Task: estimate the r2SCAN+rVV10 result for NiTeY₂ (space group R3m).
Answer: optical reflectivity R at 450 nm 39 %, optical reflectivity R at 550 nm 34 %, optical reflectivity R at 633 nm 37 % and optical reflectivity R at 650 nm 37 %